DFT results

DFT (LDA) predicts that orthorhombic ordered Ta0.5Nb0.5W [Pmmm, no. 47] has a density of states within about 0.2 eV of the Fermi level of 0.711 states/eV per atom and a mean Fermi velocity of 6.649 10⁵ m/s.
r2SCAN+rVV10 predicts that a film of Ni(111) on TaSi2(0001) (C40 type) (remark: this method failed its lab check) has a work of separation of 4.88 J/m², a work of adhesion (at most twice the metal's surface energy) of 4.88 J/m² and a contact angle of 13 degrees.
DFT (r2SCAN) gives tetragonal ZnPd7Sb2 [I4/mmm, no. 139] a field gradient Vzz (Zn) of -0.28 ×10²¹ V/m², a field gradient's asymmetry (Zn) of 0.00, a quadrupole coupling size (Zn) of 0.832 MHz, a highest NQR line (Zn) of 0.249 MHz, a field gradient Vzz (Sb) of -8.88 ×10²¹ V/m² and a field gradient's asymmetry (Sb) of 0.00.
r2SCAN with HSE06's shift gives non-crystalline Sn0.7Ga0.3Ox (remark: a learned potential made the glass) a refractive index at 633 nm of 2.023.
r2SCAN+U predicts that Ti4V(PO4)6 [R-3] has a distance to the next valence band of its spin of 0.00 eV and a distance to the valence top of the other spin of 1.83 eV.
r2SCAN+rVV10 gives monoclinic UEuI6 [C2/c, no. 15] a nearest neighbours (U–I) of 3.03 Å and a nearest neighbours (Eu–I) of 3.16 Å.
DFT (r2SCAN) gives monoclinic GaRh2Mg8 [C2/m, no. 12] a states at the Fermi level per eV per atom of its element (Rh 4d) of 0.37, a states at the Fermi level per eV per atom of its element (Ga 4s) of 0.048 and a states at the Fermi level per eV per atom of its element (Ga 4p) of 0.46.
DFT (r2SCAN) gives tetragonal Al2Zn2Ca [I4/mmm, no. 139] a resistivity at 300 K (a) of 7.9 μΩ cm and a resistivity at 300 K (c) of 10 μΩ cm.
PET-OMat-S (machine-learned potential) gives orthorhombic AlTaSi [Pmn21, no. 31] (2/2 superlattice) a volume of 15.5 Å³ per atom.
hybrid DFT (HSE06) gives orthorhombic HgYRbTe3 [Cmcm, no. 63] a computed band gap of 1.67 eV.
r2SCAN+rVV10 gives orthorhombic Sr5GeSb2 [Pnma, no. 62] an elastic constant (C11) of 43.3 GPa, an elastic constant (C12) of 21.7 GPa, an elastic constant (C13) of 10.7 GPa, an elastic constant (C22) of 70.1 GPa, an elastic constant (C23) of 26.1 GPa and an elastic constant (C33) of 54.7 GPa.
DFT (r2SCAN) gives orthorhombic Bi6Pd6Ca [Immm, no. 71] a colour CIELAB (L*) of 83, a colour CIELAB (a*) of -1, a colour CIELAB (b*) of 7 and a colour CIELAB (C*) of 7.